DFT results

DFT (r2SCAN) predicts that NbSb$_2$ [#12] has a Nb-site V$_{zz}$ of -6.46 ×10²¹ V/m², an EFG asymmetry parameter η at the Nb site of 0.27, a Nb NQCC (absolute value) of 50.0 MHz and a highest pure quadrupole resonance frequency of niobium of 8.29 MHz.
r2SCAN+rVV10 gives K$_2$PuSnS$_4$ [#10] a first-neighbor distance r(Pu–S) of 2.70 Å, a first-neighbor distance r(Sn–S) of 2.84 Å and a first-neighbor distance r(K–S) of 3.14 Å.
HSE06 + spin-orbit coupling predicts that holes in Ba$_2$BiInS$_5$ [#36] has a Seebeck coefficient (1e+18 cm⁻³ doping, 300 K) of 550 μV K⁻¹, a Seebeck coefficient (1e+19 cm⁻³ doping, 300 K) of 354 μV K⁻¹, a Seebeck coefficient (1e+20 cm⁻³ doping, 300 K) of 176 μV K⁻¹ and a Seebeck coefficient (1e+21 cm⁻³ doping, 300 K) of 42 μV K⁻¹.
DFT-PBEsol gives FeOs$_3$In$_{12}$ [#38] an absorption edge at α = 10 μm⁻¹ of 0.850 eV, a 589 nm reflectivity of 47.79 %, a n(589 nm) of 4.798, an extinction coefficient κ (λ = 589 nm) of 1.772, a n(193 nm) of 0.826 and an extinction coefficient κ (λ = 193 nm) of 2.477.
PET-MAD-S 1.6 (machine-learned potential) predicts that RbAuF$_6$ [#166] has an isotropic shear modulus μ (Hill approximation) of 9.74 GPa, an isotropic Young's modulus in the Voigt–Reuss–Hill (VRH) scheme of 24.83 GPa, an elastic modulus C$_{11}$ of 34.60 GPa, an elastic modulus C$_{12}$ of 13.67 GPa, an elastic modulus C$_{13}$ of 6.56 GPa and an elastic modulus C$_{33}$ of 42.38 GPa.
DFT (r2SCAN) gives Zr$_5$Ru$_4$Zn [#123] a partial DOS of Zr 4d states at E$_F$ per eV and Zr atom of 0.20, a partial DOS of Ru 4d states at E$_F$ per eV and Ru atom of 0.12 and a partial DOS of Zn 3d states at E$_F$ per eV and Zn atom of 0.003.
hybrid DFT (HSE06) predicts that a (101) slab of Cu$_2$AlBSe$_4$ [#82] (top layer Se, then B, Se and Al, from the bulk band edges) has a VBM depth below vacuum of 5.90 eV.
r2SCAN shifted to the HSE06 gap predicts that Na$_5$SnP$_3$ [#14] has a calculated onset energy in excess of the band gap E$_g$ of 0.12 eV, an E$_{onset}$ (direct absorption, α = 10/μm) of 2.26 eV, an α$_{direct}$ at λ = 589 nm of 6.1 per μm and a maximum theoretical PV efficiency for a 0.5-micrometer-thick absorber (direct absorption only) of 24.8 %.
DFT (r2SCAN) predicts that Ti$_6$Ir$_5$Cu [#65] has a cell volume per atom of 14.7 A^3/atom.
DFT (r2SCAN) predicts that PdInTeO$_6$ [#102] (remark: has imaginary modes) has a largest imaginary phonon frequency of -447 cm-1.
r2SCAN+U gives a (11-1) slab of Ni$_7$Sc$_2$O$_{10}$ [#2] a surface energy per unit area of 1.37 J/m².
HSE06+BSE gives SrTa2O6 [P-31m] (on the lattice of BaTa2O6) a lowest direct exciton binding energy of 1.184 eV, a lowest optically allowed excitonic transition energy of 4.348 eV and a refractive index at λ = 589 nm from the Bethe–Salpeter equation of 2.137.
DFT (r2SCAN) gives MgIn$_3$Sn$_4$ [#123] an In 5s orbital occupancy per atom of 1.4, an occupied In 5s band center relative to the Fermi level of -4.32 eV, an In 5p orbital occupancy per atom of 1.6, an occupied In 5p band center relative to the Fermi level of -4.22 eV, a Sn 5s orbital occupancy per atom of 1.6 and an occupied Sn 5s band center relative to the Fermi level of -6.63 eV.
r2SCAN+U predicts that MnH2CPO6 [C2/m] has a heat capacity per unit mass at constant volume and 298 K of 0.785 J g⁻¹ K⁻¹.
DFT (r2SCAN) predicts that FeIr$_2$Cu [#12] has a first-neighbor distance r(Ir–Cu) of 2.59 Å and a first-neighbor distance r(Fe–Ir) of 2.60 Å.
DFT-PBEsol predicts that ordered Ba$_{0.5}$Sr$_{0.5}$CO$_3$ [#6] has a cell volume per atom of 14.3 A^3/atom.
r2SCAN+U gives LiMn(SO4)(OH) [P21/c] (at 300 K) a third-order anharmonic force in classically sampled thermal configurations as a percent of the harmonic force of 16.
DFT (r2SCAN) gives Ag$_2$In$_2$GaSn$_3$ [#21] (biaxially strained by -1% in the (100) plane) (remark: doubtful: the k-mesh, or the interpolation on it, may be too coarse) a length of lattice vector a of 6.268 Å, a lattice constant b of 8.845 Å, a cell parameter along the c axis of 6.690 Å, a mean nearest-neighbour distance of 3.134 Å, a shortest Ga–neighbor distance in the first coordination shell of 3.134 Å and a longest center-to-vertex distance in the Ga coordination polyhedron of 3.345 Å.
DFT (r2SCAN) predicts that a-Ni$_{64}$Si$_{36}$ (at.%) (remark: a learned potential made the glass; some cells are partly ordered) has a ρ of 7.15 g cm⁻³.
r2SCAN+rVV10 predicts that NdCd (110) on Nb$_2$Se (100) has an interfacial work of separation of 1.92 J/m², a minimum interfacial distance of 2.93 Å and a work function difference (film minus the substrate) of -0.45 eV.
DFT (r2SCAN) gives HgInAsSe [#160] a λ (r2SCAN, 0.1 holes/atom) of 0.27, a logarithmic average phonon frequency ω$_{log}$ at 0.1 holes per atom in r2SCAN of 8.2 meV, a r2SCAN superconducting transition temperature from anisotropic theory with 0.1 holes per atom of 0.0 K and a r2SCAN T$_c$ for p-type doping of 0.1 holes per atom of 0.0 K.
hybrid DFT (HSE06) gives RbPdPuS$_3$ [#11] a calculated energy gap of 0.00 eV.
r2SCAN with HSE06's shift predicts that glassy Si$_{0.63}$Al$_{0.37}$O$_{1.34}$N$_{0.31}$ (remark: a learned potential made the glass) has a calculated optical gap E$_{opt}$ from Tauc extrapolation of 5.844 eV and a n at 633 nm of 1.633.
r2SCAN+rVV10 predicts that P6/mmm MgB2(10-11) on C2/m SrBi2O4(100) (remark: this method failed a lab check: work of separation) has an interfacial work of separation of 1.34 J/m².
r2SCAN+U gives Tl$_3$MoF$_7$ [#8] an enthalpy of formation of -2.35 eV per atom.
DFT (r2SCAN) gives Ta$_2$Se$_3$ [#11] a cell volume per atom of 20.4 A^3/atom.
hybrid DFT (HSE06) gives Ba$_2$PtCmO$_6$ [#225] a calculated energy gap for one spin direction of 4.15 eV.
r2SCAN with HSE06 band edges predicts that a Ta$_{\mathrm{i}}$ center in corundum-type Mg$_4$Ta$_2$O$_9$ [#165] (at the chemical potential limit most favorable to the defect) (remark: further charges may be stable) has a ΔE$_f$(q = 0) with the Fermi energy at the VBM of 6.46 eV.
r2SCAN shifted to the HSE06 gap predicts that SmTbCF2 [P3m1] (remark: 4f levels left out) has a calculated onset energy in excess of the band gap E$_g$ of 0.12 eV, an E$_{onset}$ (direct absorption, α = 10/μm) of 2.04 eV, an α$_{direct}$ at λ = 589 nm of 12 per μm and a maximum theoretical PV efficiency for a 0.5-micrometer-thick absorber (direct absorption only) of 23.4 %.
DFT (r2SCAN) gives interstitial He in V5C2 [C2/m] (remark: in a cell of 14 atoms) a binding energy of a single interstitial He atom of -3.26 eV and a volume occupied by a single inserted He atom of 5.4 Å^3.
DFT (r2SCAN) gives a (10-11) slab of Sr$_2$Ni$_3$CuSi$_2$ [#156] (top layer Si, then Ni) a work function Φ of 3.96 eV.
DFT (r2SCAN) gives NbVFe2Sb2 [Pm] a partial DOS of Nb 4d states at E$_F$ per eV and Nb atom of 0.007, a partial DOS of V 3d states at E$_F$ per eV and V atom of 0.018, a partial DOS of Fe 3d states at E$_F$ per eV and Fe atom of 0.017, a partial DOS of Sb 5s states at E$_F$ per eV and Sb atom of 0.00 and a partial DOS of Sb 5p states at E$_F$ per eV and Sb atom of 0.001.